LaInO3(100) (orthorhombic perovskite structure) with an In(101) overlayer was studied in r2SCAN+rVV10 with HSE06 band edges, where its electron Schottky barrier equals 1.21 eV. Within r2SCAN+rVV10 with HSE06 band edges, orthorhombic MoO3(100) with a full-Heusler Co2FeGa(110) overlayer (remark: this method failed a lab check: a barrier's change between two metals on one substrate) is found to have an electron Schottky barrier of 0.232 eV and a hole Schottky barrier of 2.97 eV. tetragonal MgF2(100) with a tetragonal Sr2Nb5O9(001) overlayer was studied in r2SCAN+rVV10 with HSE06 band edges (remark: this method failed a lab check: a barrier's change between two metals on one substrate), where its electron Schottky barrier equals 0.77 eV and its hole Schottky barrier equals 8.86 eV. Within r2SCAN+rVV10 with HSE06 band edges, cubic CoAl2O4(100) with a 3C-Ag(100) overlayer (remark: this method failed a lab check: a barrier's change between two metals on one substrate) is found to have an electron Schottky barrier of 2.88 eV and a hole Schottky barrier of 2.21 eV.